Simulation summary

DFT-r2SCAN run on intermetallic Ca₂AgGa₃ (Cm) finished: real relative permittivity (n² − k²) at 633 nm = -0.40, imaginary part of the dielectric function at 633 nm = 23
DFT-r2SCAN run on scandium gold antimonide ScAuSb₂ (Cm) finished: real relative permittivity (n² − k²) at 633 nm = -8.7, imaginary part of the dielectric function at 633 nm = 22
DFT-r2SCAN run on intermetallic Ti₃Cu₄In (P4/mmm) finished: real relative permittivity (n² − k²) at 633 nm = -0.99, imaginary part of the dielectric function at 633 nm = 16
DFT-r2SCAN run on Ta2VMo6 (C2/m) finished: real relative permittivity (n² − k²) at 633 nm = -2.6, imaginary part of the dielectric function at 633 nm = 29
DFT-r2SCAN run on scandium rhodium oxide Sc₃RhO (Cmcm) finished: real relative permittivity (n² − k²) at 633 nm = -2.4, imaginary part of the dielectric function at 633 nm = 14
DFT-r2SCAN run on Mg2Ag6Zn3 (C2/m) finished: real relative permittivity (n² − k²) at 633 nm = -13, imaginary part of the dielectric function at 633 nm = 12
DFT-r2SCAN run on Ca2Ru2Si2C (C2/m) finished: real relative permittivity (n² − k²) at 633 nm = 5.5, imaginary part of the dielectric function at 633 nm = 13
DFT-r2SCAN run on intermetallic Ir₅Pt (Cmmm) finished: real relative permittivity (n² − k²) at 633 nm = -24, imaginary part of the dielectric function at 633 nm = 35
DFT-r2SCAN run on YFeRu (Imma) finished: real relative permittivity (n² − k²) at 633 nm = -3.7, imaginary part of the dielectric function at 633 nm = 24
r²SCAN+rVV10 run on Y₈Sb₃PTe₄ (R3̄m) finished: real relative permittivity (n² − k²) at 633 nm = 6.2, imaginary part of the dielectric function at 633 nm = 4.6
DFT-r2SCAN run on intermetallic Pt₆ZnAl (P4/mmm) finished: real relative permittivity (n² − k²) at 633 nm = 5.6, imaginary part of the dielectric function at 633 nm = 28
DFT-r2SCAN run on LaMg2Al (F-43m) finished: real relative permittivity (n² − k²) at 633 nm = 14, imaginary part of the dielectric function at 633 nm = 34
DFT-r2SCAN run on intermetallic Ni₃CuBe₂ (P4/mmm) finished: real relative permittivity (n² − k²) at 633 nm = -10, imaginary part of the dielectric function at 633 nm = 20
DFT-r2SCAN run on magnesium platinum antimonide MgPt₇Sb₂ (I4/mmm) finished: real relative permittivity (n² − k²) at 633 nm = -8.4, imaginary part of the dielectric function at 633 nm = 26
DFT-r2SCAN run on zirconium aluminum germanide Zr₄AlGe (I422) finished: real relative permittivity (n² − k²) at 633 nm = 2.1, imaginary part of the dielectric function at 633 nm = 18
r²SCAN+rVV10 run on silver telluride Ag₃Te₂ (P4mm) finished: real relative permittivity (n² − k²) at 633 nm = 5.7, imaginary part of the dielectric function at 633 nm = 3.4
DFT-r2SCAN run on Pd2Au8In (C2/m) finished: real relative permittivity (n² − k²) at 633 nm = -8.8, imaginary part of the dielectric function at 633 nm = 12
DFT-r2SCAN run on intermetallic Zr₁₂CuAl₃ (P4/mmm) finished: real relative permittivity (n² − k²) at 633 nm = -4.3, imaginary part of the dielectric function at 633 nm = 21
DFT-r2SCAN run on CaLa2Rh4As3 (P-4m2) finished: real relative permittivity (n² − k²) at 633 nm = 18, imaginary part of the dielectric function at 633 nm = 23
r²SCAN+rVV10 run on BiGe₄Te₅ (Immm) finished: real relative permittivity (n² − k²) at 633 nm = -33, imaginary part of the dielectric function at 633 nm = 37
DFT-r2SCAN run on intermetallic V₄Mn₃Fe (Pmmm) finished: real relative permittivity (n² − k²) at 633 nm = 6.8, imaginary part of the dielectric function at 633 nm = 19
r²SCAN+rVV10 run on potassium molybdenum telluride KMo₃Te₃ (P6₃/m) finished: real relative permittivity (n² − k²) at 633 nm = 15, imaginary part of the dielectric function at 633 nm = 8.0
DFT-r2SCAN run on intermetallic La₆CoRh (R3̄) finished: real relative permittivity (n² − k²) at 633 nm = -6.0, imaginary part of the dielectric function at 633 nm = 19
r²SCAN+rVV10 run on GaBi (P4/nmm) finished: real relative permittivity (n² − k²) at 633 nm = -9.0, imaginary part of the dielectric function at 633 nm = 27
DFT-r2SCAN run on intermetallic LaRhGa₃ (Cmcm) finished: real relative permittivity (n² − k²) at 633 nm = -0.46, imaginary part of the dielectric function at 633 nm = 19
DFT-r2SCAN run on rhombohedral Gd₂Co₁₇ finished: real relative permittivity (n² − k²) at 633 nm = -1.8, imaginary part of the dielectric function at 633 nm = 21
DFT-r2SCAN run on AgAu6Zn5 (Cmmm) finished: real relative permittivity (n² − k²) at 633 nm = -15, imaginary part of the dielectric function at 633 nm = 6.5